We ran r2SCAN+rVV10 on Rb2CeCuCl8 (P-1, no. 2) and found that its hole effective mass along the c axis is 6.0 m0.
We ran r²SCAN on AgPb2PuO6 (R3, no. 146) and found that its hole effective mass in the ab plane is 4.6 m0 and its hole effective mass along the c axis is 11 m0.
We ran r2SCAN+U on CaCrGe2O6 (P2_1/c, no. 14) and found that its mh* along b is 5.3 m0.
When Cs3RbHg2Cl8 (P-3m1, no. 164) is calculated with r2SCAN+rVV10, the hole effective mass in the ab plane is 3.3 m0 and the hole effective mass along the c axis is 12 m0.
We ran r2SCAN+rVV10 on C24H18CuN2O8 (P-1, no. 2) and found that its m* of holes at 6° from the a-axis is 8.7 m0 and its effective hole mass at 7 degrees from the direction perpendicular to the a–c plane is 18 m0.
We ran r²SCAN on K2UAs2O9 (Pmmn) and found that its mh* along b is 8.3 m0, its hole effective mass along the c axis is 8.8 m0 and its a-axis hole effective mass is 24 m0.
We ran r²SCAN on Al5P3S3 (Pmm2, no. 25) and found that its a-axis hole effective mass is 0.52 m0 and its hole effective mass along the c axis is 14 m0.
When C16H13BrN4O4S (P-1, no. 2) is calculated with r2SCAN+rVV10, the hole mass 10° off [101] is 3.9 m0, the effective hole mass along a direction 24 degrees from the crystallographic b axis is 11 m0 and the mh* (21° from a*) is 21 m0.
We ran r2SCAN+U on BiCrO3 (R3m) and found that its hole effective mass in the ab plane is 2.7 m0 and its hole effective mass along the c axis is 3.9 m0.
When P2S7 (P-1) is calculated with r2SCAN+rVV10, the mh* along b is 0.87 m0, the mh* (14° from c*) is 5.6 m0 and the mh* (14° from a*) is 10 m0.
We ran r2SCAN+rVV10 on C5H10Br2O2 (P2_1/c, no. 14) and found that its mh* along b is 4.0 m0, its m* of holes at 2° from the a-axis is 9.4 m0 and its mh* (2° from c*) is 32 m0.
We ran r²SCAN on Cu4O(AsO4)2 (P-1, no. 2) and found that its hole mass 9° off [101] is 7.9 m0 and its hole mass 15° off [11−1] is 18 m0.
When CsNp(AsO4)2 (P-3, no. 147) is calculated with r²SCAN, the hole effective mass in the ab plane is 25 m0.
When Li4FeAlO6 (C2, no. 5) is calculated with r2SCAN+U, the hole mass 2° off [101] is 1.4 m0, the mh* along b is 3.4 m0 and the hole mass 4° off [10−1] is 3.8 m0.
We ran r²SCAN on Cu4SiP8 (I4_1/a, no. 88) and found that its hole effective mass in the ab plane is 0.87 m0 and its hole effective mass along the c axis is 1.0 m0.
We ran r2SCAN+rVV10 on C30H22F10N2O4 (P-1) and found that its effective hole mass along a direction 2 degrees from the crystallographic b axis is 17 m0 and its m* of holes at 5° from the a-axis is 28 m0.
When RbTiSnCl6 (C2, no. 5) is calculated with r2SCAN+U+rVV10, the mh* along b is 3.6 m0 and the hole effective mass perpendicular to the bc plane is 9.4 m0.
We ran r²SCAN on CsNiHfS3 (P-1) and found that its hole mass 7° off [11−1] is 0.97 m0 and its mh* (13° from a*) is 2.6 m0.